According to DFT (r2SCAN), Ga4Au3AgSr2 [#115] has a volume of the conventional unit cell of 214.0 Å³ and a number of formula units Z of 1.